NiAsS (P213)
functional: DFT (PBEsol)
cell volume V: 176.7 Å³
number of atoms in the cell: 12

P2 Rh3 (P-4m2)
functional: BEEF-vdW
volume of the unit cell: 71.17 Å³
number of formula units Z: 1

Mo4 Ni1 Ta1 (P3m1)
functional: EAM (force field)
unit-cell volume: 98.79 Å³
number of atoms in the cell: 6
volume per atom: 16.46 Å³

ThNBr (P4/nmm)
functional: r2SCAN meta-GGA
cell volume V: 135.0 Å³
number of formula units Z: 2
volume per atom: 22.49 Å³